InGaS2 (P63mc), sheet, 1 layer
functional: PBEsol+D3(BJ)
mean electron effective mass: 0.21 m_e

BeS (P6<sub>3</sub>mc), temp. 300 K
functional: DFT (r2SCAN)
cubic forces at classical thermal displacements percent of harmonic: 15
four phonon percent of heat carrying phonons scattering: 5
tunnelling percent of conductivity: 2